O5PW [Pna21, #33]; Meep, on r2SCAN+U with the gap of HSE06; wire-grid extinction ratio at 365 nm: 0.4 dB; wire-grid transmittance at 365 nm: 95 %
Pd5Sn5Ta4 [I-4, #82]; Meep, on r2SCAN with the gap of HSE06; wire-grid extinction ratio at 365 nm: 33.3 dB; wire-grid transmittance at 365 nm: 65 %